## MnCoPdNi intermetallic (#25)
r2SCAN results
unit cell volume: 51.50 Å³
number of atoms in the cell: 4
volume per atom: 12.88 Å³

## Si₄H₉Cl₅ (#1)
r2SCAN+D4 results
unit cell volume (18 atoms): 344.3 Å³

## chalcopyrite CuInSe₂ (#122)
r2SCAN results
unit cell volume (Z = 4): 393.3 Å³

## Ti2CrZn (P4/mmm)
r2SCAN+rVV10 results
unit cell volume: 57.92 Å³
number of formula units Z: 1